Calculated properties

Task: estimate the r2SCAN+U result for CeCr3(BO3)4 (space group #155).
Answer: electron effective mass m* 3.80 mₑ

Task: estimate the DFT (r2SCAN) result for Fr3RhF6 (space group #225).
Answer: electron effective mass m* 2.80 mₑ

Task: estimate the DFT (LDA) result for SiCl4 (space group I-43m) (at 1 GPa).
Answer: electron effective mass m* 0.70 mₑ

Task: estimate the r2SCAN+U+rVV10 result for Cs2RbMnCl6 (space group #139).
Answer: electron effective mass m* 1.30 mₑ

Q: What does DFT (PBEsol) give for Cs2OsO2Cl4 (space group #139)?
A: The electron effective mass m* is 4.99 mₑ.

Q: What does r2SCAN+rVV10 give for NdSmGeBr2 (space group #156)?
A: The electron effective mass m* is 0.29 mₑ.

Q: What does r2SCAN+U give for Li3MnV(PO4)2F2 (space group #2)?
A: The electron effective mass m* is 5.20 mₑ.

Task: estimate the r2SCAN+U result for CaMo3O(PO4)3 (space group #11).
Answer: electron effective mass m* 1.20 mₑ

Task: estimate the DFT (r2SCAN) result for Pm2Be2GeO7 (space group #113).
Answer: electron effective mass m* 0.54 mₑ

Q: What does r2SCAN+rVV10 give for Tl3Pb2NbS6 (space group #12)?
A: The electron effective mass m* is 1.60 mₑ.

Task: estimate the r2SCAN+rVV10 result for Tl2RuBr6 (space group C2/m).
Answer: electron effective mass m* 4.70 mₑ

Q: What does r2SCAN+D3(BJ) give for GeSSe (space group #12)?
A: The electron effective mass m* is 0.56 mₑ.

Task: estimate the r2SCAN+U result for huntite-type yttrium iron borate (space group #155).
Answer: electron effective mass m* 29.00 mₑ

Q: What does r2SCAN+rVV10 give for Ag2CdGeTe4 (space group #82)?
A: The electron effective mass m* is 0.07 mₑ.

Task: estimate the DFT (PBEsol) result for UBi2O6 (space group #164) (+2% biaxial strain parallel to (0001)) (remark: doubtful).
Answer: electron effective mass m* 4.46 mₑ

Q: What does DFT (LDA) give for ordered Ba0.5Ca0.5HfO3 (space group #44)?
A: The electron effective mass m* is 0.82 mₑ.

Q: What does r2SCAN+rVV10 give for CoInTiTe3 (space group P21/m)?
A: The electron effective mass m* is 2.30 mₑ.

Q: What does hybrid DFT (HSE06) give for Zn3PbTe4 (space group #215)?
A: The electron effective mass m* is 0.16 mₑ.

Task: estimate the r2SCAN+rVV10 result for C11H12O4 (space group Cc).
Answer: electron effective mass m* 6.40 mₑ

Q: What does r2SCAN+rVV10 give for CaBiSe2F (space group #129)?
A: The electron effective mass m* is 0.19 mₑ.

Q: What does r2SCAN+rVV10 give for Eu2TeBr2 (space group R-3m)?
A: The electron effective mass m* is 0.55 mₑ.

Q: What does r2SCAN+U give for inverse trirutile Cr2WO6?
A: The electron effective mass m* is 1.20 mₑ.

Q: What does DFT (r2SCAN) give for double perovskite Ba2EuNbO6 (space group #225)?
A: The electron effective mass m* is 6.50 mₑ.

Q: What does r2SCAN+rVV10 give for ZnIn2Te2S2 (space group #5)?
A: The electron effective mass m* is 0.20 mₑ.